Q: What does r²SCAN give for a triclinic LiGeTe<sub>2</sub>(100) slab in No. 2?
A: The surface ionisation energy is 4.7 eV.

Task: estimate the HSE result for a tetragonal iron(III) tellurate(001) slab in No. 136 (terminated by FeO<sub>2</sub> over TeO<sub>2</sub>, from the bulk band edges).
Answer: surface ionisation energy 7.1 eV

Task: estimate the r²SCAN result for a monoclinic La<sub>5</sub>Nb<sub>2</sub>O<sub>12</sub>(11-2) slab in No. 12 (terminated by O over NbO<sub>4</sub>, from the bulk band edges).
Answer: surface ionisation energy 3.2 eV

Q: What does r²SCAN give for the (110) surface of BaSF in C2/m (ending in Ba over F, from the bulk band edges)?
A: The surface ionisation energy is 3.9 eV.

Q: What does HSE give for a monoclinic Cu<sub>2</sub>HgGeSeS<sub>3</sub>(110) slab in No. 8 (terminated by a half-occupied layer of Hg over S, from the bulk band edges)?
A: The surface ionisation energy is 5.6 eV.

Q: What does r²SCAN give for a tetragonal yttrium orthoniobate(101) slab (film 4.7 angstroms in thickness)?
A: The surface ionisation energy is 6.0 eV.

Q: What does r2SCAN+rVV10 give for the (010) surface of Hg3SeS2 in Pnma?
A: The surface ionisation energy is 5.5 eV.

Task: estimate the r²SCAN result for the (211) surface of NaBa4B3N6 in Im-3m.
Answer: surface ionisation energy 3.1 eV

Task: estimate the HSE result for a hexagonal LiBaSb(10-12) slab in No. 194 (terminated by LiSb over 2 Ba, from the bulk band edges).
Answer: surface ionisation energy 3.5 eV

Q: What does HSE give for a hexagonal La<sub>3</sub>CoAlS<sub>7</sub>(10-10) slab in No. 173 (terminated by S over 2 Co, from the bulk band edges)?
A: The surface ionisation energy is 6.9 eV.

Task: estimate the r²SCAN result for a triclinic Ge<sub>7</sub>Si<sub>25</sub>(010) slab in No. 1 (terminated by Ge<sub>2</sub>Si<sub>6</sub> over GeSi<sub>7</sub>, from the bulk band edges).
Answer: surface ionisation energy 4.8 eV

Task: estimate the r²SCAN result for a tetragonal CuGa<sub>2</sub>AsSe<sub>2</sub>(116) slab in No. 119 (terminated by CuGa<sub>2</sub>AsSe<sub>2</sub> over CuGa<sub>2</sub>AsSe<sub>2</sub>, from the bulk band edges).
Answer: surface ionisation energy 4.8 eV

Q: What does HSE give for a monoclinic sodium yttrium bromide(010) slab in No. 14 (terminated by a half-occupied layer of Br over a half-occupied layer of Br, Na, Br, NaY, Br, Na, 2 Br, 2 Br and Na, from the bulk band edges)?
A: The surface ionisation energy is 7.8 eV.

Task: estimate the r²SCAN result for a monoclinic Ge(SeO<sub>3</sub>)<sub>2</sub>(010) slab in No. 14 (terminated by O over O, Se, O and Ge, from the bulk band edges).
Answer: surface ionisation energy 9.6 eV

Task: estimate the r2SCAN+rVV10 result for an orthorhombic mercury(II) metavanadate(010) slab in No. 60.
Answer: surface ionisation energy 8.1 eV

Task: estimate the r²SCAN result for a monoclinic Zn<sub>3</sub>Ti<sub>4</sub>Mo<sub>3</sub>O<sub>20</sub>(010) slab in No. 13.
Answer: surface ionisation energy 7.3 eV